Computed values

Q: What does vdW-DF2 give for skutterudite CeP12Ru4?
A: The unit-cell volume is 578.7 Å³, the number of formula units Z is 2 and the volume per atom is 17.02 Å³.

Task: estimate the HISS result for N2Sc2Zr (space group Immm, No. 71).
Answer: unit cell volume 139.8 Å³ and number of atoms in the cell 10

Q: What does r²SCAN+rVV10 give for Pb4Bi2O7 (space group Fmm2)?
A: The unit cell volume (Z = 4) is 1002 Å³ and the volume per atom is 19.27 Å³.

Q: What does DFT (r2SCAN) give for Cd4S2SeTe (space group Cm, No. 8)?
A: The volume of the conventional unit cell is 457.3 Å³, the number of atoms in the cell is 16 and the volume per atom is 28.58 Å³.

Task: estimate the DFT (r2SCAN) result for C3Ga3Mn4Ti2 (space group C2/c, No. 15).
Answer: cell volume V (Z = 4) 577.0 Å³

Task: estimate the hybrid DFT (HSE06) result for Cd5NiO6 (space group C2/m).
Answer: cell volume V 296.9 Å³ and number of atoms in the cell 24

Q: What does SevenNet-l3i5 (machine-learned potential) give for HfTiO4 (space group P-4m2)?
A: The unit cell volume is 64.03 Å³ and the number of atoms in the cell is 6.

Q: What does PBE+D3(BJ) give for Hf2ZrS6 (space group C2/m)?
A: The unit cell volume (Z = 2) is 388.9 Å³.